DFT results

Within G0W0+BSE, AgF6Na in No. 148 (uniaxial strain ε = -1% along [1-100]) is found to have a lowest direct exciton binding energy of 3.769 eV.

CsI2KO6 in No. 6 (under biaxial strain of +0.75% in the (001) plane) was studied in HSE06+BSE, where its lowest direct exciton binding energy equals 0.795 eV, its excitation energy of the lowest-lying bright excitonic state equals 3.496 eV and its refractive index at λ = 589 nm from the Bethe–Salpeter equation equals 1.926.

F6GaSc in No. 148 was studied in HSE06+BSE, where its lowest direct exciton binding energy equals 2.709 eV, its excitation energy of the lowest-lying bright excitonic state equals 6.859 eV and its refractive index at λ = 589 nm from the Bethe–Salpeter equation equals 1.564.

Within HSE06+BSE, AsNO in I212121 is found to have a lowest direct exciton binding energy of 0.922 eV, an excitation energy of the lowest-lying bright excitonic state of 3.744 eV and a refractive index at λ = 589 nm from the Bethe–Salpeter equation of 2.029.

Within HSE06+BSE, COSe in R3m is found to have a lowest direct exciton binding energy of 3.560 eV and an excitation energy of the lowest-lying bright excitonic state of 4.077 eV.

As2O8PbTi in No. 12 was studied in HSE06+BSE, where its lowest direct exciton binding energy equals 0.872 eV and its refractive index at λ = 589 nm from the Bethe–Salpeter equation equals 2.182.

Within HSE06+BSE, BaC2O6Zn in No. 166 is found to have a lowest direct exciton binding energy of 1.536 eV and a refractive index at λ = 589 nm from the Bethe–Salpeter equation of 1.756.

Within HSE06+BSE, Ca2AuO2Cl in R-3m (+2% biaxial strain in the (0001) plane, other dimensions held) is found to have a lowest direct exciton binding energy of 0.772 eV, an excitation energy of the lowest-lying bright excitonic state of 3.414 eV and a refractive index at λ = 589 nm from the Bethe–Salpeter equation of 2.172.

Within HSE06+BSE, MgNb2O6 in C2/m is found to have a lowest direct exciton binding energy of 1.109 eV, an excitation energy of the lowest-lying bright excitonic state of 4.428 eV and a refractive index at λ = 589 nm from the Bethe–Salpeter equation of 2.171.

F6HfMg in No. 163 was studied in HSE06+BSE, where its lowest direct exciton binding energy equals 3.485 eV, its excitation energy of the lowest-lying bright excitonic state equals 7.374 eV, its strong-absorption edge at α = 10 × 10⁴ cm⁻¹ equals 7.505 eV, its reflectance (589 nm) equals 4.188 % and its n(589 nm) equals 1.515.

In the lab, SiO2 (P41212) shows a refractive index of 1.484 (α-cristobalite, at 589.2 nm). In the lab, SiO2 (α-quartz, P3121) shows an exciton binding energy of 0.6 eV (single crystal, approximate, absorption edge minus first exciton peak). α-cristobalite SiO2 in P41212 was studied in HSE06+BSE, where its lowest direct exciton binding energy equals 1.236 eV and its refractive index at λ = 589 nm from the Bethe–Salpeter equation equals 1.543.

An ultrathin sheet of Br2FY in No. 71 (1L) was studied in HSE06+BSE, where its lowest direct exciton binding energy equals 2.153 eV and its excitation energy of the lowest-lying bright excitonic state equals 3.359 eV.

LuO3Sb in No. 160 was studied in HSE06+BSE (remark: doubtful), where its lowest direct exciton binding energy equals 0.646 eV, its excitation energy of the lowest-lying bright excitonic state equals 4.324 eV and its refractive index at λ = 589 nm from the Bethe–Salpeter equation equals 2.069.

Within HSE06+BSE, F6HgRbSc in No. 149 (uniaxial strain ε = -1.2% along [11-20]) is found to have a lowest direct exciton binding energy of 2.227 eV, an excitation energy of the lowest-lying bright excitonic state of 3.187 eV and a refractive index at λ = 589 nm from the Bethe–Salpeter equation of 1.580.

Al4BaCaO8 in No. 6 (under biaxial strain of -0.75% in the (100) plane) was studied in HSE06+BSE, where its lowest direct exciton binding energy equals 0.832 eV, its excitation energy of the lowest-lying bright excitonic state equals 5.370 eV, its reflectance (589 nm) equals 9.465 % and its n(589 nm) equals 1.889.

Within HSE06+BSE, InO4Ta in No. 216 is found to have a lowest direct exciton binding energy of 1.614 eV, an excitation energy of the lowest-lying bright excitonic state of 4.534 eV and a refractive index at λ = 589 nm from the Bethe–Salpeter equation of 1.665.